Compound	Symmetry	Case	Theory	Remark	r2SCAN+U phonon thermal conductivity in the b direction at room temperature from the Boltzmann transport equation with one element's atomic mass changed [W/mK]	r²SCAN+U Boltzmann transport lattice thermal conductivity κ_lat along c at room temperature with one element assigned a different mass [W/mK]
Al2MnNiAg4O8	P2/m, No. 10	temperature: 300, mass of: Al, mass: 58.9	Boltzmann equation in r²SCAN+U, with Al's mass set to 58.9	without scattering by spins	26.13	27.94